{"formula": "C5H12GaN", "sg": "P21/c, no. 14", "xc": "r2SCAN+rVV10", "effective mass of electrons [m0]": 1.70}
{"formula": "Sc4SeS5", "sg": "Pm, no. 6", "xc": "DFT (PBEsol)", "effective mass of electrons [m0]": 0.78}
{"formula": "InGaSe3", "sg": "Cmc21, no. 36", "xc": "r2SCAN+rVV10", "effective mass of electrons [m0]": 0.16}
{"formula": "Cs2Pd(CO3)2", "sg": "C2/m, no. 12", "xc": "r2SCAN meta-GGA", "effective mass of electrons [m0]": 1.00}
{"formula": "CaMg2S3", "sg": "C2/m, no. 12", "xc": "r2SCAN meta-GGA", "remark": "doubtful", "effective mass of electrons [m0]": 0.46}
{"formula": "TiGeO4", "sg": "I-4, no. 82", "case": "under biaxial strain of +0.75% in the (001) plane", "xc": "BEEF-vdW", "effective mass of electrons [m0]": 2.66}
{"formula": "Mg2HgSe3", "sg": "Cc", "xc": "HSE06 hybrid DFT", "effective mass of electrons [m0]": 0.18}
{"formula": "Ra2CmMoO6", "sg": "I4/mmm, no. 139", "xc": "r2SCAN+U", "effective mass of electrons [m0]": 0.88}
{"formula": "C26H18N4Ni", "sg": "Cmc21", "case": "at 3 GPa", "xc": "r2SCAN meta-GGA", "effective mass of electrons [m0]": 2.09}
{"formula": "CaAgSb", "sg": "P63mc, no. 186", "xc": "r2SCAN+rVV10", "effective mass of electrons [m0]": 0.37}
{"formula": "Cs3LaSc2S6", "sg": "Cm, no. 8", "xc": "r2SCAN meta-GGA", "remark": "doubtful", "effective mass of electrons [m0]": 0.73}
{"formula": "CrNbO4 (chromium niobate)", "sg": "C2/m, no. 12", "xc": "r2SCAN+U", "effective mass of electrons [m0]": 2.50}
{"formula": "C12H9ClN2O4S", "sg": "Cc, no. 9", "xc": "r2SCAN+rVV10", "effective mass of electrons [m0]": 5.70}
{"formula": "AsS3F", "sg": "Pc, no. 7", "case": "in the PS3F lattice", "xc": "PBEsol+D3(BJ)", "effective mass of electrons [m0]": 1.05}
{"formula": "SrAgTeCl", "sg": "P4/nmm, no. 129", "xc": "r2SCAN meta-GGA", "effective mass of electrons [m0]": 0.25}
{"formula": "MgGa2Se4 (magnesium gallium selenide)", "sg": "P-42m, no. 111", "xc": "r2SCAN+rVV10", "effective mass of electrons [m0]": 0.19}
{"formula": "Bi3AsS3Te3", "sg": "Pm", "xc": "r2SCAN+D3(BJ)-ATM", "effective mass of electrons [m0]": 0.35}
{"formula": "C7H4I2O", "sg": "P21, no. 4", "xc": "DFT-LDA", "effective mass of electrons [m0]": 3.85}
{"formula": "RaMn(SO4)2", "sg": "C2/m", "xc": "r2SCAN+U", "effective mass of electrons [m0]": 0.53}
{"formula": "BaGaSb3", "sg": "Cc", "xc": "r2SCAN+rVV10", "effective mass of electrons [m0]": 0.42}
{"formula": "C13H19NO3", "sg": "P-1", "xc": "r2SCAN+rVV10", "effective mass of electrons [m0]": 4.00}
{"formula": "Ca3GeO", "sg": "Pnma", "xc": "r2SCAN meta-GGA", "effective mass of electrons [m0]": 0.18}
{"formula": "Rb2TeCl4Br2", "sg": "I4/mmm, no. 139", "xc": "DFT (PBEsol)", "effective mass of electrons [m0]": 0.48}
{"formula": "KLi2CuO2", "sg": "I4/mmm, no. 139", "xc": "SOGGA", "remark": "doubtful", "effective mass of electrons [m0]": 0.83}